1. Ca2TiSe4 [Cmmm]: SevenNet-l3i5 (machine-learned potential) unit cell volume 390.6 Å³, number of atoms in the cell 14